| crystal | symmetry | case | theory | remark | result |
|---|---|---|---|---|---|
| Hf3O3N2 | No. 8 | H at an interstitial site (H_i), Δμ at the growth limit of lowest defect ΔHf | r²SCAN with HSE06 band edges | further charges may be stable | defect formation energy ΔHD,q (q = +1, EF = EV) -1.27 eV; defect formation energy ΔHD,q (q = -1, EF = EV) 4.16 eV |
| CuGa3As2Se2 | P-4m2 | substitutional Tb impurity at the Cu site, growth conditions giving the lowest defect formation energy | r²SCAN with HSE06 band edges | further charges may be stable | defect formation energy ΔHD,q (q = +2, EF = EV) 1.25 eV; defect formation energy ΔHD,q (q = +1, EF = EV) 2.19 eV; defect formation energy ΔHD,q (q = 0, EF = EV) 3.15 eV |
| Ti2Ni2GaSb | No. 122 | missing Ni atom (V_Ni), Δμ at the growth limit of lowest defect ΔHf | r²SCAN with HSE06 band edges | - | defect formation energy ΔHD,q (q = +3, EF = EV) 1.17 eV; defect formation energy ΔHD,q (q = +2, EF = EV) 1.07 eV; defect formation energy ΔHD,q (q = +1, EF = EV) 1.14 eV; defect formation energy ΔHD,q (q = 0, EF = EV) 1.35 eV |
| Ga4TiO8 | No. 12 | N at the O position (N_O), 4i site at (0.35, 0, 0.54), under the growth conditions most favorable for the defect | r²SCAN with HSE06 band edges | - | defect formation energy ΔHD,q (q = +1, EF = EV) 1.56 eV; defect formation energy ΔHD,q (q = 0, EF = EV) 2.77 eV; defect formation energy ΔHD,q (q = -1, EF = EV) 4.37 eV |
| MgSnN2 | No. 122 | missing N atom (V_N), Δμ from equilibrium with the host's decomposition products | r²SCAN with HSE06 band edges | - | defect formation energy ΔHD,q (q = +3, EF = EV) -0.60 eV; defect formation energy ΔHD,q (q = +2, EF = EV) -0.61 eV; defect formation energy ΔHD,q (q = +1, EF = EV) -0.36 eV; defect formation energy ΔHD,q (q = 0, EF = EV) 1.79 eV |
| c-Zr3N4 | No. 220 | Li at an interstitial site (Li_i), Δμ from equilibrium with the host's decomposition products | r²SCAN with HSE06 band edges | - | defect formation energy ΔHD,q (q = +1, EF = EV) 3.37 eV; defect formation energy ΔHD,q (q = 0, EF = EV) 4.92 eV |
| Ag2SeO3 | No. 14 | H at an interstitial site (H_i), Δμ from equilibrium with the host's decomposition products | r²SCAN with HSE06 band edges | further charges may be stable | defect formation energy ΔHD,q (q = +1, EF = EV) -0.56 eV; defect formation energy ΔHD,q (q = -1, EF = EV) 4.14 eV |
| SrSc2F8 | No. 12 | Tm at the Sr position (Tm_Sr), Δμ at the growth limit of lowest defect ΔHf | r²SCAN with HSE06 band edges | further charges may be stable | defect formation energy ΔHD,q (q = +1, EF = EV) -5.56 eV; defect formation energy ΔHD,q (q = 0, EF = EV) 1.69 eV |
| Zn5Te4S | No. 44 | Al at the Zn position (Al_Zn), Wyckoff position 4d (0, 0.41, 0.05), growth conditions most favorable for the defect | r²SCAN+rVV10 with HSE06 band edges | - | defect formation energy ΔHD,q (q = +1, EF = EV) -0.38 eV; defect formation energy ΔHD,q (q = -1, EF = EV) 2.94 eV |
| rhombohedral B4C | - | missing B atom (V_B), lattice site 18h, frac. coords 0.17 0.83 0.14, in the growth limit where the defect forms most readily | r²SCAN with HSE06 band edges | - | defect formation energy ΔHD,q (q = +2, EF = EV) 4.22 eV; defect formation energy ΔHD,q (q = +1, EF = EV) 3.69 eV; defect formation energy ΔHD,q (q = 0, EF = EV) 4.41 eV; defect formation energy ΔHD,q (q = -1, EF = EV) 5.88 eV; defect formation energy ΔHD,q (q = -2, EF = EV) 8.56 eV |
| Ba2CaPd3O6 | No. 69 | Ca antisite on the Pd site (Ca_Pd), 16n position, fractional coordinates 0.16, 0, 0.15, growth limit with the lowest E_form for this defect | r²SCAN with HSE06 band edges | - | defect formation energy ΔHD,q (q = 0, EF = EV) 1.78 eV |
| YInF6 | No. 225 | S at the F position (S_F), Δμ at the growth limit of lowest defect ΔHf | r²SCAN with HSE06 band edges | further charges may be stable | defect formation energy ΔHD,q (q = +3, EF = EV) -5.96 eV; defect formation energy ΔHD,q (q = +2, EF = EV) -3.80 eV; defect formation energy ΔHD,q (q = +1, EF = EV) -1.41 eV; defect formation energy ΔHD,q (q = 0, EF = EV) 2.16 eV; defect formation energy ΔHD,q (q = -1, EF = EV) 7.25 eV |
| WMoSe4 | P-6m2 | interstitial H, in the growth that favours it most | r²SCAN+rVV10 with HSE06 band edges | further charges may be stable | defect formation energy ΔHD,q (q = +1, EF = EV) 0.89 eV |
| Ag2TiF6 | No. 136 | Ga at the Ti position (Ga_Ti), Δμ at the growth limit of lowest defect ΔHf | r²SCAN with HSE06 band edges | further charges may be stable | defect formation energy ΔHD,q (q = 0, EF = EV) -0.06 eV; defect formation energy ΔHD,q (q = -1, EF = EV) 1.71 eV |
| CsSCN | No. 62 | Cl at the S position (Cl_S), Δμ from equilibrium with the host's decomposition products | r²SCAN+rVV10 with HSE06 band edges | - | defect formation energy ΔHD,q (q = +1, EF = EV) 1.59 eV; defect formation energy ΔHD,q (q = 0, EF = EV) 3.46 eV; defect formation energy ΔHD,q (q = -1, EF = EV) 4.82 eV |
| HgCd2Te3 | No. 36 | F at the Te position (F_Te), 4a position (0, 0.17, 0.37), optimal growth conditions for forming this defect | r²SCAN+rVV10 with HSE06 band edges | - | defect formation energy ΔHD,q (q = +1, EF = EV) 0.71 eV; defect formation energy ΔHD,q (q = -1, EF = EV) 2.25 eV; defect formation energy ΔHD,q (q = -2, EF = EV) 3.83 eV; defect formation energy ΔHD,q (q = -3, EF = EV) 4.99 eV |